Simulation summary

formula  symmetry  method  result
InGaAl8As4P6  Pm  WC  cell volume 438.0 Å³; number of atoms in the cell 20
Ba3Lu2O5Te  P4/mmm  DFT-r2SCAN  cell volume 224.2 Å³; number of atoms in the cell 11; volume per atom 20.38 Å³